{"compound": "Lu4Ge3", "space_group": "I-43d", "method": "r2SCAN meta-GGA", "volume [Å³/atom]": 22.6}